DFT results

Q: What does DFT (r2SCAN) give for BaLa$_{2}$O$_{6}$Sn [R3, No. 146]?
A: The lowest optical phonon at the zone centre (negative if imaginary) is 82.89 cm⁻¹, the mean electronic relative permittivity is 4.023, the long-wavelength refractive index (mean over directions) is 2.006 and the birefringence (extraordinary less ordinary index) is -0.070.

Task: estimate the optB88-vdW result for Sr2Te3 [P-1].
Answer: lowest optical phonon at the zone centre (negative if imaginary) 53.92 cm⁻¹

Q: What does DFT (r2SCAN) give for Mg$_{3}$Se$_{4}$Zn [Amm2, No. 38] (+1% biaxial strain in the (010) plane)?
A: The lowest optical phonon at the zone centre (negative if imaginary) is 27.06 cm⁻¹, the mean electronic relative permittivity is 4.516 and the long-wavelength refractive index (mean over directions) is 2.125.

Task: estimate the rev-vdW-DF2 result for HfZr$_{2}$ [P6/mmm, No. 191].
Answer: lowest optical phonon at the zone centre (negative if imaginary) 89.30 cm⁻¹

Q: What does PET-OMat-S (machine-learned potential) give for TaMoNiAl [F-43m]?
A: The lowest optical phonon at the zone centre (negative if imaginary) is 153.4 cm⁻¹.

Q: What does SevenNet-l3i5+D3(BJ) (machine-learned potential) give for AcCsSe$_{2}$ [P6$_{3}$/mmc, No. 194]?
A: The lowest optical phonon at the zone centre (negative if imaginary) is 25.78 cm⁻¹.

Q: What does MACE-MPA-0 (machine-learned potential) give for Cl$_{6}$MnSn [P312, No. 149] (remark: not the ground state)?
A: The lowest optical phonon at the zone centre (negative if imaginary) is 81.64 cm⁻¹.

Q: What does DFT (PBEsol) give for AgNi$_{2}$S$_{4}$V [P$\bar{4}$2m, No. 111] (-1.2% uniaxial strain along [110])?
A: The lowest optical phonon at the zone centre (negative if imaginary) is 63.40 cm⁻¹.

Q: What does HISS give for Ca$_{2}$HgRh$_{2}$ [Immm, No. 71]?
A: The lowest optical phonon at the zone centre (negative if imaginary) is 82.58 cm⁻¹.

Task: estimate the hybrid DFT (HSE06) result for CdSe$_{4}$Zn$_{3}$ [R3m, No. 160] (+1.2% biaxial strain in the (11-20) plane).
Answer: lowest optical phonon at the zone centre (negative if imaginary) 36.30 cm⁻¹

Q: What does PET-OMAD-S (machine-learned potential) give for AuTa [P4/nmm, No. 129] (-1.2% uniaxial strain along [100])?
A: The lowest optical phonon at the zone centre (negative if imaginary) is 53.37 cm⁻¹.

Task: estimate the DFT (PBEsol) result for AlInRaTe$_{4}$ [I222, No. 23].
Answer: lowest optical phonon at the zone centre (negative if imaginary) 21.30 cm⁻¹

Task: estimate the DFT (PBEsol) result for ZrPdGa [P-6m2].
Answer: lowest optical phonon at the zone centre (negative if imaginary) 99.67 cm⁻¹, resistivity from phonons at 300 K (along c) 21.21 μΩ cm, electron-phonon coupling constant λ 0.710 and electrons' mean free path at 300 K 3.229 nm

Q: What does MACE-MPA-0 (machine-learned potential) give for As$_{2}$HfTi$_{2}$Zr [I4mm, No. 107]?
A: The lowest optical phonon at the zone centre (negative if imaginary) is 96.29 cm⁻¹.

Task: estimate the PET-OMat-S (machine-learned potential) result for Fe$_{2}$NiPt$_{3}$ [C2/m, No. 12].
Answer: lowest optical phonon at the zone centre (negative if imaginary) 87.00 cm⁻¹

Task: estimate the DFT (r2SCAN) result for WNi4 [I4/m] (+2% uniaxial strain along [100], other dimensions held).
Answer: lowest optical phonon at the zone centre (negative if imaginary) 172.7 cm⁻¹